FeB2 [P6/mmm] by WC => volume of the unit cell (3 atoms) 21.46 Å³
HfNbN [P4/nmm] by vdW-DF-cx => volume of the unit cell (6 atoms) 83.47 Å³
RuIr$_{2}$VO$_{8}$ [#35] by CHGNet 0.3.0 (machine-learned potential) => unit cell volume (Z = 2) 258.9 Å³
Cd$_{3}$In$_{3}$P$_{3}$SeS$_{2}$ [#8] by SG4 => unit cell volume 613.7 Å³, number of atoms in the cell 24